{"compound": "Rb2KTe3", "space_group": "Pbam", "method": "HSE06", "computed band gap [eV]": 0.9}